Calculated properties

With DFT-PBEsol, we obtain for Co3BSn (#221) a Poisson's ratio (Hill average) of 0.304, a longitudinal speed of sound in a polycrystal of 6.196 km/s, a transverse speed of sound in a polycrystal of 3.286 km/s and an elastic Debye temperature of 489.5 K. With DFT-HSE06, we obtain for TiRu2 (Fd-3m) a Poisson's ratio (Hill average) of 0.397, a longitudinal speed of sound in a polycrystal of 5.992 km/s, a transverse speed of sound in a polycrystal of 2.474 km/s and an elastic Debye temperature of 339.2 K.